DFT results

[LDA] GaN (space group P-6m2) (remark: doubtful: it relaxed to a cell whose proportions differ from the given one's by over 8%): unit cell volume (Z = 2) = 50.56 Å³
[PBEsol] LuGa2AlO6 (space group R3): cell volume V (hexagonal axes) = 307.6 Å³, number of atoms in the cell = 30
[r2SCAN] ZnScNb2N5 (space group Cm): unit cell volume = 222.5 Å³, number of formula units Z = 2
[SevenNet-0 (machine-learned potential)] Al3CuTi2 (space group P6_3/mmc): unit cell volume = 184.4 Å³, number of formula units Z = 2
[PBEsol] Al2EuPt (space group R3m): cell volume (hexagonal axes) = 258.2 Å³, number of atoms in the cell = 12
[PBE] Au2EuLi2 (space group P-3m1): unit cell volume = 118.2 Å³, number of atoms in the cell = 5
[r²SCAN-L] Al3As4In (space group I4/mmm): volume of the unit cell = 314.4 Å³, number of formula units Z = 2
[PBEsol] CoFeNi (space group I4mm): volume of the unit cell = 63.88 Å³, number of atoms in the cell = 6